Experimental results

Task: give the experimental result for UAl3 (powder, compacted powder, fit over 1.3 to 13 K).
Answer: Sommerfeld coefficient 42 mJ/(mol K²)

Task: give the experimental result for YRh4B4 (P42/nmc, CeCo4B4 type).
Answer: Sommerfeld coefficient 28 mJ/(mol K²)

Task: give the experimental result for YbCo2Zn20 (Fd-3m, CeCr2Al20 type, magnetic C/T below 0.2 K, LuCo2Zn20 subtracted).
Answer: Sommerfeld coefficient 8050 mJ/(mol K²)

Q: What Sommerfeld coefficient has been measured for Pr (P63/mmc, dhcp, apparent low-temperature linear term, magnetically ordered state)?
A: 26 mJ/(mol K²).